First-principles data

Within r2SCAN+rVV10, the (110) surface of Cs3CdCl5 (space group I4/mcm) (ending in Cs2Cl2 over CsCl2, from the bulk band edges) is found to have a surface EA of 2.16 eV.
the Sc-Mg-Co-Pd compound Sc$_5$Mg$_2$Co$_2$Pd (space group P4/mbm) was studied in r2SCAN meta-GGA, where its shortest Sc–Co bond length equals 2.52 angstrom, its shortest Sc–Pd bond length equals 2.86 angstrom and its shortest Mg–Co bond length equals 2.97 angstrom.